DFT results

Co₂VO₅ (space group C2/c, no. 15) was studied in r²SCAN+U, where its shear modulus equals 59 GPa and its elastic modulus (E) equals 154 GPa.
In₅Te (space group P1̄, no. 2) was studied in r²SCAN+rVV10, where its shear modulus equals 17 GPa and its elastic modulus (E) equals 44 GPa.
LaCu₅Al₇ (space group Imm2, no. 44) was studied in r²SCAN, where its shear modulus equals 78.2 GPa, its elastic modulus (E) equals 190 GPa, its Poisson's ratio equals 0.22, its mass per unit volume equals 5.44 g/cc, its hydrostatic bulk modulus equals 112 GPa and its universal elastic anisotropy index equals 0.06.
Within r²SCAN+rVV10, InSnSbSe (space group R3m) is found to have a shear modulus of 14.5 GPa, an elastic modulus (E) of 38.2 GPa, a Poisson's ratio of 0.31, a mass per unit volume of 5.71 g/cc, a hydrostatic bulk modulus of 30.9 GPa and a universal elastic anisotropy index of 5.2.
Within r²SCAN, Sc₂AgAu (space group P4/mmm, no. 123) is found to have a shear modulus of 39.1 GPa, an elastic modulus (E) of 104 GPa, a Poisson's ratio of 0.33, a mass per unit volume of 8.37 g/cc, a hydrostatic bulk modulus of 103 GPa and a universal elastic anisotropy index of 0.74.
Within r²SCAN, NdBO₃ (space group Pnma, no. 62) is found to have a shear modulus of 58.2 GPa, an elastic modulus (E) of 151 GPa, a Poisson's ratio of 0.30, a mass per unit volume of 5.74 g/cc, a hydrostatic bulk modulus of 120 GPa and a universal elastic anisotropy index of 0.72.
Within r²SCAN, NbPd₈ (space group I4/mmm, no. 139) is found to have a shear modulus of 66.5 GPa, an elastic modulus (E) of 179 GPa, a Poisson's ratio of 0.35, a mass per unit volume of 11.6 g/cc, a hydrostatic bulk modulus of 196 GPa and a universal elastic anisotropy index of 1.2.
Within r²SCAN, K2Li14Zr3O14 (space group Immm) is found to have a shear modulus of 53.6 GPa, an elastic modulus (E) of 134 GPa, a Poisson's ratio of 0.25, a mass per unit volume of 3.18 g/cc, a hydrostatic bulk modulus of 87.9 GPa and a universal elastic anisotropy index of 0.25.
Within r²SCAN, Sr2Ni2GeP (space group P21) is found to have a shear modulus of 31 GPa and an elastic modulus (E) of 83 GPa.
La₄Ir₆O₁₉ (space group I23, no. 197) was studied in r²SCAN, where its shear modulus equals 63 GPa and its elastic modulus (E) equals 164 GPa.
Within r²SCAN, BaSr3Au4 (space group Im-3m) is found to have a shear modulus of 18.2 GPa, an elastic modulus (E) of 47.6 GPa, a Poisson's ratio of 0.31, a mass per unit volume of 8.62 g/cc, a hydrostatic bulk modulus of 41.7 GPa and a universal elastic anisotropy index of 0.04.
Within r²SCAN, Rh₉Ir₂Cu (space group P4/mmm, no. 123) is found to have a shear modulus of 151 GPa, an elastic modulus (E) of 385 GPa, a Poisson's ratio of 0.27, a mass per unit volume of 13.9 g/cc, a hydrostatic bulk modulus of 283 GPa and a universal elastic anisotropy index of 0.25.
Within r²SCAN, Y₄(Te₄O₁₀)(SO₄)₄ (space group P1̄, no. 2) is found to have a shear modulus of 22.0 GPa, an elastic modulus (E) of 50.9 GPa, a Poisson's ratio of 0.16, a mass per unit volume of 4.07 g/cc, a hydrostatic bulk modulus of 21.1 GPa and a universal elastic anisotropy index of 1.9.
Experimentally, TiO2 (phase not stated) has a Young's modulus of 290 GPa (ceramic) and a bulk modulus of 215 GPa. Experimentally, TiO2 (rutile, P42/mnm) has a shear modulus of 115 GPa, a Poisson's ratio of 0.28 and a density of 4.23 g/cm³. Within r²SCAN, TiO₂ (space group Pnma, no. 62) is found to have a shear modulus of 23.3 GPa, an elastic modulus (E) of 54.0 GPa, a Poisson's ratio of 0.16, a mass per unit volume of 2.69 g/cc, a hydrostatic bulk modulus of 15.0 GPa and a universal elastic anisotropy index of 6.7.
Within r²SCAN, Cu6GeSi (space group P4/mmm) is found to have a shear modulus of 57.4 GPa, an elastic modulus (E) of 153 GPa, a Poisson's ratio of 0.33, a mass per unit volume of 8.33 g/cc, a hydrostatic bulk modulus of 152 GPa and a universal elastic anisotropy index of 0.33.
Within r²SCAN, MgZrRhZn (space group F4̄3m, no. 216) is found to have a shear modulus of 44.7 GPa, an elastic modulus (E) of 120 GPa, a Poisson's ratio of 0.34, a mass per unit volume of 7.00 g/cc, a hydrostatic bulk modulus of 123 GPa and a universal elastic anisotropy index of 0.69.
Within r²SCAN, Au₂InSn₂ (space group P2₁/m, no. 11) is found to have a shear modulus of 12.9 GPa, an elastic modulus (E) of 36.1 GPa, a Poisson's ratio of 0.41, a mass per unit volume of 10.5 g/cc, a hydrostatic bulk modulus of 60.7 GPa and a universal elastic anisotropy index of 3.0.
Within r²SCAN, La₂Ag₃Au (space group Pmm2, no. 25) is found to have a shear modulus of 16.8 GPa, an elastic modulus (E) of 46.4 GPa, a Poisson's ratio of 0.38, a mass per unit volume of 8.97 g/cc, a hydrostatic bulk modulus of 58.9 GPa and a universal elastic anisotropy index of 0.68.
Within r²SCAN+rVV10, LiEuSb (space group Pnma, no. 62) is found to have a shear modulus of 32.4 GPa, an elastic modulus (E) of 76.0 GPa, a Poisson's ratio of 0.17, a mass per unit volume of 6.07 g/cc, a hydrostatic bulk modulus of 38.5 GPa and a universal elastic anisotropy index of 0.24.
VO2F (space group Cc) was studied in r²SCAN, where its shear modulus equals 29 GPa and its elastic modulus (E) equals 68 GPa.
Zr₂FeRu₅B₂ (space group P4/mbm, no. 127) was studied in r²SCAN, where its shear modulus equals 130 GPa, its elastic modulus (E) equals 332 GPa, its Poisson's ratio equals 0.28, its mass per unit volume equals 9.62 g/cc, its hydrostatic bulk modulus equals 247 GPa and its universal elastic anisotropy index equals 0.06.
Within r²SCAN, Sc₃Ru₂Ga (space group P4/mmm, no. 123) is found to have a shear modulus of 60.2 GPa, an elastic modulus (E) of 155 GPa, a Poisson's ratio of 0.29, a mass per unit volume of 6.57 g/cc, a hydrostatic bulk modulus of 123 GPa and a universal elastic anisotropy index of 0.07.
Within r²SCAN, Sc₆Au₅ (space group Immm, no. 71) is found to have a shear modulus of 33 GPa and an elastic modulus (E) of 90 GPa.
Within r²SCAN, half-Heusler NdPdBi is found to have a shear modulus of 40 GPa and an elastic modulus (E) of 102 GPa.
Within r²SCAN, La₄Pd₃Au₅ (space group Pm, no. 6) is found to have a shear modulus of 20.4 GPa, an elastic modulus (E) of 56.7 GPa, a Poisson's ratio of 0.39, a mass per unit volume of 11.2 g/cc, a hydrostatic bulk modulus of 84.0 GPa and a universal elastic anisotropy index of 1.3.
MgPt₆Al (space group P4/mmm, no. 123) was studied in r²SCAN, where its shear modulus equals 91.5 GPa, its elastic modulus (E) equals 242 GPa, its Poisson's ratio equals 0.32, its mass per unit volume equals 17 g/cc, its hydrostatic bulk modulus equals 226 GPa and its universal elastic anisotropy index equals 0.50.
Within r²SCAN+U, TaV₃O₆ (space group R3, no. 146) is found to have a shear modulus of 91 GPa and an elastic modulus (E) of 236 GPa.
Within r²SCAN+rVV10, BiMgAuTe3 (space group P21/m) is found to have a shear modulus of 14.5 GPa, an elastic modulus (E) of 38.1 GPa, a Poisson's ratio of 0.32, a mass per unit volume of 7.66 g/cc and a hydrostatic bulk modulus of 34.0 GPa.
Within r²SCAN, α-Zr₂O(PO₄)₂ is found to have a shear modulus of 49.6 GPa, an elastic modulus (E) of 125 GPa, a Poisson's ratio of 0.26, a mass per unit volume of 3.72 g/cc, a hydrostatic bulk modulus of 64.9 GPa and a universal elastic anisotropy index of 2.6.
Ca₅Al₂N₄ (space group Cmce, no. 64) was studied in r²SCAN, where its shear modulus equals 52.9 GPa, its elastic modulus (E) equals 128 GPa, its Poisson's ratio equals 0.22, its mass per unit volume equals 2.66 g/cc, its hydrostatic bulk modulus equals 75.1 GPa and its universal elastic anisotropy index equals 0.02.
HfZrMoAu (space group P4mm, no. 99) was studied in r²SCAN, where its shear modulus equals 45.9 GPa, its elastic modulus (E) equals 125 GPa, its Poisson's ratio equals 0.36, its mass per unit volume equals 12.3 g/cc, its hydrostatic bulk modulus equals 153 GPa and its universal elastic anisotropy index equals 0.19.
Within r²SCAN, Cu₂MnTe₃ (space group Pmmn, no. 59) is found to have a shear modulus of 11 GPa and an elastic modulus (E) of 29 GPa.